{"formula": "triclinic V2(PO4)3", "sg": "P-1, triclinic", "xc": "r²SCAN+U", "C44 [GPa]": 53.4, "C55 [GPa]": 46.6, "C66 [GPa]": 61.6, "C14 [GPa]": -15.8, "C15 [GPa]": 10.3, "C16 [GPa]": 4.3}
{"formula": "Cd3Pt(H2PO3)8·4H2O", "sg": "P1", "xc": "r²SCAN+rVV10", "incompressibility [GPa]": 38}